Simulation summary

[r2SCAN meta-GGA] Zr5FeSn3 (space group P63/mcm): PDOS(EF) of zirconium 4d orbitals per eV per atom of Zr = 0.85, PDOS(EF) of iron 3d orbitals per eV per atom of Fe = 0.36, PDOS(EF) of tin 5s orbitals per eV per atom of Sn = 0.007, PDOS(EF) of tin 5p orbitals per eV per atom of Sn = 0.11
[r2SCAN meta-GGA] orthorhombic Ta2Co3Rh3 (space group Pmmm, orthorhombic): PDOS(EF) of tantalum 5d orbitals per eV per atom of Ta = 0.20, PDOS(EF) of cobalt 3d orbitals per eV per atom of Co = 0.86, PDOS(EF) of rhodium 4d orbitals per eV per atom of Rh = 0.29
[r2SCAN+rVV10] monoclinic Ba6Au2TlI3 (space group C2/m, monoclinic): PDOS(EF) of barium 5d orbitals per eV per atom of Ba = 0.55, PDOS(EF) of gold 5d orbitals per eV per atom of Au = 0.018, PDOS(EF) of thallium 6s orbitals per eV per atom of Tl = 0.008, PDOS(EF) of thallium 6p orbitals per eV per atom of Tl = 0.82, PDOS(EF) of iodine 5p orbitals per eV per atom of I = 0.026
[r2SCAN meta-GGA] orthorhombic Ag5ZnGa2 (space group Pbam, orthorhombic): PDOS(EF) of silver 4d orbitals per eV per atom of Ag = 0.055, PDOS(EF) of zinc 3d orbitals per eV per atom of Zn = 0.007, PDOS(EF) of gallium 4s orbitals per eV per atom of Ga = 0.13, PDOS(EF) of gallium 4p orbitals per eV per atom of Ga = 0.50
[r2SCAN meta-GGA] rhombohedral Ca2NiIr3 (space group R-3m, rhombohedral): PDOS(EF) of calcium 3d orbitals per eV per atom of Ca = 0.086, PDOS(EF) of nickel 3d orbitals per eV per atom of Ni = 0.46, PDOS(EF) of iridium 5d orbitals per eV per atom of Ir = 0.83
[r2SCAN meta-GGA] orthorhombic TaNiAs2 (space group Pnma, orthorhombic): PDOS(EF) of tantalum 5d orbitals per eV per atom of Ta = 0.41, PDOS(EF) of nickel 3d orbitals per eV per atom of Ni = 0.42, PDOS(EF) of arsenic 4s orbitals per eV per atom of As = 0.027, PDOS(EF) of arsenic 4p orbitals per eV per atom of As = 0.17
[r2SCAN meta-GGA] monoclinic Zr2Al3Si2 (space group C2/m, monoclinic): PDOS(EF) of zirconium 4d orbitals per eV per atom of Zr = 0.74, PDOS(EF) of aluminum 3p orbitals per eV per atom of Al = 0.16, PDOS(EF) of silicon 3p orbitals per eV per atom of Si = 0.12
[r2SCAN meta-GGA] orthorhombic HfTi5Rh6 (space group Immm, orthorhombic): PDOS(EF) of hafnium 5d orbitals per eV per atom of Hf = 0.68, PDOS(EF) of titanium 3d orbitals per eV per atom of Ti = 1.03, PDOS(EF) of rhodium 4d orbitals per eV per atom of Rh = 0.36
[r2SCAN meta-GGA] tetragonal Sr2Pd4InGe3 (space group P-4m2, tetragonal): PDOS(EF) of strontium 4d orbitals per eV per atom of Sr = 0.49, PDOS(EF) of palladium 4d orbitals per eV per atom of Pd = 0.29, PDOS(EF) of indium 5s orbitals per eV per atom of In = 0.061, PDOS(EF) of indium 5p orbitals per eV per atom of In = 0.56, PDOS(EF) of germanium 4s orbitals per eV per atom of Ge = 0.048, PDOS(EF) of germanium 4p orbitals per eV per atom of Ge = 0.61
[r2SCAN meta-GGA] tetragonal La4MgPd15 (space group P4/mmm, tetragonal): PDOS(EF) of lanthanum 5d orbitals per eV per atom of La = 0.41, PDOS(EF) of lanthanum 4f orbitals per eV per atom of La = 0.030, PDOS(EF) of palladium 4d orbitals per eV per atom of Pd = 0.30
[r2SCAN meta-GGA] Ti4V2Ge3C3 (space group C2/c): PDOS(EF) of titanium 3d orbitals per eV per atom of Ti = 0.65, PDOS(EF) of vanadium 3d orbitals per eV per atom of V = 1.07, PDOS(EF) of germanium 4s orbitals per eV per atom of Ge = 0.016, PDOS(EF) of germanium 4p orbitals per eV per atom of Ge = 0.20, PDOS(EF) of carbon 2p orbitals per eV per atom of C = 0.052
[r2SCAN+rVV10] rhombohedral Y8SiTe4Se3 (space group R-3m, rhombohedral): PDOS(EF) of yttrium 4d orbitals per eV per atom of Y = 0.66, PDOS(EF) of silicon 3p orbitals per eV per atom of Si = 0.082, PDOS(EF) of tellurium 5s orbitals per eV per atom of Te = 0.005, PDOS(EF) of tellurium 5p orbitals per eV per atom of Te = 0.084, PDOS(EF) of selenium 4p orbitals per eV per atom of Se = 0.049
[r2SCAN meta-GGA] triclinic La3MgIr (space group P-1, triclinic): PDOS(EF) of lanthanum 5d orbitals per eV per atom of La = 1.00, PDOS(EF) of lanthanum 4f orbitals per eV per atom of La = 0.097, PDOS(EF) of iridium 5d orbitals per eV per atom of Ir = 0.21
[r2SCAN meta-GGA] orthorhombic LaNiCu2 (space group Cmcm, orthorhombic): PDOS(EF) of lanthanum 5d orbitals per eV per atom of La = 0.68, PDOS(EF) of lanthanum 4f orbitals per eV per atom of La = 0.090, PDOS(EF) of nickel 3d orbitals per eV per atom of Ni = 0.45, PDOS(EF) of copper 3d orbitals per eV per atom of Cu = 0.098
[r2SCAN meta-GGA] Mg4Pd3Zn (space group P4/mmm): PDOS(EF) of palladium 4d orbitals per eV per atom of Pd = 0.18, PDOS(EF) of zinc 3d orbitals per eV per atom of Zn = 0.004
[r2SCAN meta-GGA] orthorhombic Pd3RhO6 (space group Cmmm, orthorhombic): PDOS(EF) of palladium 4d orbitals per eV per atom of Pd = 0.28, PDOS(EF) of rhodium 4d orbitals per eV per atom of Rh = 0.87, PDOS(EF) of oxygen 2p orbitals per eV per atom of O = 0.15
[r2SCAN meta-GGA] monoclinic CaFeAl11 (space group C2/m, monoclinic): PDOS(EF) of calcium 3d orbitals per eV per atom of Ca = 0.29, PDOS(EF) of iron 3d orbitals per eV per atom of Fe = 1.01, PDOS(EF) of aluminum 3p orbitals per eV per atom of Al = 0.23
[r2SCAN meta-GGA] tetragonal Ca2GaSn2 (space group P4/mbm, tetragonal): PDOS(EF) of calcium 3d orbitals per eV per atom of Ca = 0.37, PDOS(EF) of gallium 4s orbitals per eV per atom of Ga = 0.16, PDOS(EF) of gallium 4p orbitals per eV per atom of Ga = 0.38, PDOS(EF) of tin 5s orbitals per eV per atom of Sn = 0.047, PDOS(EF) of tin 5p orbitals per eV per atom of Sn = 0.35
[r2SCAN meta-GGA] orthorhombic LaCoGa (space group Pnma, orthorhombic): PDOS(EF) of lanthanum 5d orbitals per eV per atom of La = 0.53, PDOS(EF) of lanthanum 4f orbitals per eV per atom of La = 0.083, PDOS(EF) of cobalt 3d orbitals per eV per atom of Co = 0.64, PDOS(EF) of gallium 4s orbitals per eV per atom of Ga = 0.019, PDOS(EF) of gallium 4p orbitals per eV per atom of Ga = 0.38
[r2SCAN meta-GGA] Ce2Ni2In (space group P4/mbm): PDOS(EF) of cerium 5d orbitals per eV per atom of Ce = 0.77, PDOS(EF) of cerium 4f orbitals per eV per atom of Ce = 1.84, PDOS(EF) of nickel 3d orbitals per eV per atom of Ni = 0.22, PDOS(EF) of indium 5s orbitals per eV per atom of In = 0.027, PDOS(EF) of indium 5p orbitals per eV per atom of In = 0.42
[r2SCAN meta-GGA] monoclinic Ba8In2Bi (space group C2/m, monoclinic): PDOS(EF) of barium 5d orbitals per eV per atom of Ba = 0.46, PDOS(EF) of indium 5s orbitals per eV per atom of In = 0.023, PDOS(EF) of indium 5p orbitals per eV per atom of In = 0.31, PDOS(EF) of bismuth 6s orbitals per eV per atom of Bi = 0.016, PDOS(EF) of bismuth 6p orbitals per eV per atom of Bi = 0.13
[r2SCAN meta-GGA] tetragonal V3Al (space group P4/mmm, tetragonal): PDOS(EF) of vanadium 3d orbitals per eV per atom of V = 0.46, PDOS(EF) of aluminum 3p orbitals per eV per atom of Al = 0.051
[r2SCAN meta-GGA] CrMnPt14 (space group P4/mmm): PDOS(EF) of chromium 3d orbitals per eV per atom of Cr = 1.43, PDOS(EF) of manganese 3d orbitals per eV per atom of Mn = 0.21, PDOS(EF) of platinum 5d orbitals per eV per atom of Pt = 1.19
[r2SCAN meta-GGA] TaRu3Si2 (space group P4/mmm): PDOS(EF) of tantalum 5d orbitals per eV per atom of Ta = 1.32, PDOS(EF) of ruthenium 4d orbitals per eV per atom of Ru = 0.45, PDOS(EF) of silicon 3p orbitals per eV per atom of Si = 0.11